r²SCAN with HSE06 band edges predicts that substitutional phosphorus on the sulfur site in orthorhombic ferrous disulfide (remark: further charges may be stable) has a spectral width of the emission at room temperature (e⁻ capture, initial q = 0) of 0.32 eV.
MACE-MPA-0 (machine-learned potential) predicts that Fe2PtNi9 (P4/mmm) has a C$_{44}$ of 128.0 GPa, a ν (Hill average) of 0.301, a longitudinal sound velocity v$_l$ (polycrystalline) of 5.840 km s⁻¹, a transverse sound velocity v$_t$ of the polycrystalline aggregate of 3.116 km s⁻¹ and a Debye temperature from elastic wave velocities of 458.7 K.
HSE06 gives Y4Sb3Te (Pmm2) a calculated E$_g$ of 0.00 eV.
r²SCAN+U predicts that AgNi$_2$F$_6$ (No. 136) has an average silver spin moment with its induced spin polarisation included of 1 Bohr magnetons and an average nickel spin moment with its induced spin polarisation included of 2 Bohr magnetons.